Computed values

According to vdW-DF-cx, SnGe4Te4Se (space group R3m) has a net magnetic moment of 0.00 μB/formula unit.

At the hybrid DFT (HSE06) level, ZnBe4O5 (space group P21) shows a net magnetic moment of 0.00 μB/formula unit.

At the r²SCAN+rVV10 level, Mg2Ga2Se2S3 (space group P-3m1) shows a net magnetic moment of 0.00 μB/formula unit.

At the r²SCAN+rVV10 level, Li5Ir4F (space group P63/mmc) shows a net magnetic moment of 0.00 μB/formula unit.

At the hybrid DFT (HSE06) level, MnPd2F6 (space group P-31m) shows a net magnetic moment of 1.00 μB/formula unit.

According to optB88-vdW, Co2MnGe (space group Fm-3m) has a net magnetic moment of 5.0 μB/formula unit.

According to r²SCAN+U, Rb2NaMn3F12 (space group P-1) (remark: the magnetic order is undecided) has a net magnetic moment of 12.00 μB/formula unit.

At the r²SCAN+U level, K2Mn2HF5 (space group P4/mmm) shows a net magnetic moment of 0.00 μB/formula unit.

At the r²SCAN+rVV10 level, Ba2AsI (space group R-3m) shows a net magnetic moment of 0.00 μB/formula unit.

At the r²SCAN+rVV10 level, RbCuBeTe2 (space group Cmme) shows a net magnetic moment of 0.00 μB/formula unit.

According to DFT (r2SCAN), YbVO2 (space group Fd-3m) has a net magnetic moment of 0.00 μB/formula unit.

At the r²SCAN+rVV10 level, InSbTe3 (space group R3m) shows a net magnetic moment of 0.00 μB/formula unit.

According to DFT (PBEsol), Mn3Pt (space group Pm-3m) (remark: not the ground state) has a net magnetic moment of 1.59 μB/formula unit.

At the DFT-LDA level, gamma′-Fe4C (space group Pm-3m) shows a net magnetic moment of 7.97 μB/formula unit.

According to HSE06+D3, β-PbO (space group Pbcm) has a net magnetic moment of 0.00 μB/formula unit.

At the DFT (PBEsol) level, Fe3PtPd2 (space group Pmmm) shows a net magnetic moment of 9.75 μB/formula unit.

According to DFT (r2SCAN), YCuTe2 (space group P2/m) has a net magnetic moment of 0.00 μB/formula unit.

At the r²SCAN+rVV10 level, Li2Ag4Ca3Mg3F18 (space group P4/mbm) shows a net magnetic moment of 0.00 μB/formula unit.

According to LAK, La2FeCoO6 (space group C2/c) (remark: another spin order may be lower) has a net magnetic moment of 5.0 μB/formula unit.

At the DFT (r2SCAN) level, LuMo6Se8 (space group R-3) shows a net magnetic moment of 0.00 μB/formula unit.

At the DFT (r2SCAN) level, Ba2FeHg2F10 (space group C2/m) (remark: another spin order may be lower) shows a net magnetic moment of 4.17 μB/formula unit.

At the DFT (r2SCAN) level, Hf5S8 (space group R-3m) shows a net magnetic moment of 0.00 μB/formula unit.

According to hybrid DFT (HSE06), WCo (space group Pm-3m) (remark: not the ground state) has a net magnetic moment of 2.55 μB/formula unit.

According to DFT (PBEsol), Ca2Mn4PbGe3 (space group Amm2) (remark: another spin order may be lower) has a net magnetic moment of 8.23 μB/formula unit.